First-principles data

Crystal, Space group, System, Theory, Mean in-plane tensile surface stress [N/m]
monoclinic Ag3FeV2O8(11-4) surface, C2/c, terminated by O over O and O, r2SCAN+U, 0.7